Simulation summary

AuGa2/SiGe(110) stack
functional: r²SCAN with HSE06 band edges
remark: this method failed its lab check
n-type Schottky barrier: 0.80 eV
p-type Schottky barrier: 0.23 eV

YPt2/AlGaSb2(001) stack
functional: r²SCAN with HSE06 band edges
remark: this method failed its lab check
n-type Schottky barrier: 0.31 eV
p-type Schottky barrier: 0.54 eV

Pb(111) on Pb-ended PbTiO3(100) (tetragonal perovskite structure)
functional: r²SCAN+rVV10 with HSE06 band edges
n-type Schottky barrier: 1.37 eV

Rh2Ge/BAs(001) stack
functional: r²SCAN with HSE06 band edges
remark: this method failed a lab check: a barrier's change between two contacts on one III–V crystal; this method failed a lab check: a barrier's change between two nitrides or other such compounds on Si or Ge
n-type Schottky barrier: 1.53 eV
p-type Schottky barrier: 0.23 eV